{"compound": "cubic NiIrCuSn", "space_group": "F-43m", "method": "DFT (r2SCAN)", "interband ε_2 at 3 eV": 9.6, "interband ε_2 at 5 eV": 6.8}
{"compound": "monoclinic Co2CuAl3", "space_group": "C2/m", "method": "DFT-PBEsol", "total magnetic moment per atom [μ_B/atom]": 0.06}
{"compound": "monoclinic AlTaW2O8", "space_group": "P2/c", "method": "r²SCAN+U shifted to the HSE06 gap", "refractive index at 589 nm for light polarized along b": 2.54, "refractive index at 589 nm in a direction 41° from the a axis": 2.57, "principal refractive index at 589 nm (axis inclined 11° to c)": 2.64}
{"compound": "amorphous Sn42Mg30Zr20Zn8 oxide", "method": "r²SCAN+rVV10", "remark": "a learned potential made the glass", "harmonic c_V at 100 K [J/(g K)]": 0.180, "harmonic c_V at 150 K [J/(g K)]": 0.282, "harmonic c_V at 200 K [J/(g K)]": 0.362, "harmonic c_V at 250 K [J/(g K)]": 0.421, "harmonic c_V at room temperature [J/(g K)]": 0.464, "harmonic c_V at 400 K [J/(g K)]": 0.518}